When Ba2Zn2SiPb (space group P-6m2) (sheared by +1.5% between the [1-100] and [11-20] axes) is calculated with PBEsol, the lowest zone-centre optic mode frequency (negative when imaginary) is 28.26 cm-1.
We ran r2SCAN on 1T-ZrTe2 (space group P-3m1) (-1% uniaxial strain parallel to [11-20]) and found that its N(E) within ~0.2 eV of EF is 0.237 states/eV per atom and its average band velocity magnitude at EF is 4.079 10⁵ m/s.
When NiPtF6 (space group R-3) (at 300 K) is calculated with r2SCAN+U, the lattice thermal conductivity κL in the a direction is 10 W/m-K, the b-axis lattice thermal conductivity is 10 W/m-K and the κL,c is 14 W/m-K.
When the ScVO2(SeO3)2 (001) surface (space group P21/c) (outermost layer O2Se, subsurface O, from the bulk band edges) is calculated with HSE06, the E_vac − E_VBM is 7.83 eV.
We ran r2SCAN with HSE06 band edges on antisite Cu on the Na sublattice in Na2CuH3 (space group Cmce) (Wyckoff position 8f (0, 0.05, 0.15)) and found that its no. of unpaired electrons for defect charge +1 is 1, its no. of unpaired electrons for defect charge 0 is 0.00 and its no. of unpaired electrons for defect charge -2 is 0.00.
We ran r2SCAN on ZnGa2Al2 (space group Ibam) and found that its N(EF) is 0.30 per eV per atom.
We ran r2SCAN+rVV10 on CsYSnTe3 (space group P21/m) and found that its number of 5s electrons per tellurium atom in filled states is 1.8, its centre of gravity of the occupied Te 5s states with respect to the top of the valence band is -10.66 eV, its number of 5p electrons per tellurium atom in filled states is 4.6 and its centre of gravity of the occupied Te 5p states with respect to the top of the valence band is -2.03 eV.
When HfZrTiNi4As4 (space group Pm) is calculated with r2SCAN, the main component Vzz of the EFG tensor at Hf is -13.9 ×10²¹ V/m², the asymmetry parameter η of the Hf EFG tensor is 0.93, the Hf NQCC (absolute value) is 1132 MHz, the highest nuclear quadrupole resonance frequency of hafnium is 220 MHz, the main component Vzz of the EFG tensor at Zr is -2.83 ×10²¹ V/m² and the asymmetry parameter η of the Zr EFG tensor is 0.52.